Simulation summary

When NaLa2RuO6 [C2/m] is calculated with HSE06 (remark: not the ground state), the cell volume is 264.6 Å³ and the number of formula units Z is 2.

When diamond cubic Sn is calculated with PBEsol, the unit-cell volume is 279.3 Å³ and the number of atoms in the cell is 8.

When La2SnO [Cmcm] is calculated with r²SCAN+rVV10, the unit cell volume (Z = 4) is 437.4 Å³.

When Al9ZnMnW [P-6m2] is calculated with PBE, the cell volume (12 atoms) is 193.2 Å³ and the volume per atom is 16.10 Å³.

When AuCaSr2 [Pnma] is calculated with r2SCAN, the conventional cell volume (16 atoms) is 615.4 Å³ and the volume per atom is 38.46 Å³.

When Ba2HfGeO6 [P4/mmm] is calculated with revTPSS, the unit cell volume is 131.5 Å³, the number of atoms in the cell is 10 and the volume per atom is 13.15 Å³.

We ran PBEsol on SnCdAgMg [F-43m] and found that its unit cell volume (Z = 4) is 335.5 Å³.

When Al12Zn11Au8Pd16Zr [P-3m1] is calculated with r2SCAN, the unit cell volume (Z = 1) is 713.8 Å³.

When In2AuPd [P-3m1] is calculated with LDA, the cell volume is 80.63 Å³ and the number of formula units Z is 1.

When SrFe2As2 [I4/mmm] is calculated with optB88-vdW, the volume of the unit cell is 187.5 Å³ and the number of atoms in the cell is 10.

When AlIn4P4Sb [R3m] is calculated with PBEsol, the unit cell volume (hexagonal axes) is 782.5 Å³ and the number of atoms in the cell is 30.

When PdAl [P213] is calculated with r2SCAN, the unit-cell volume is 115.1 Å³ and the number of atoms in the cell is 8.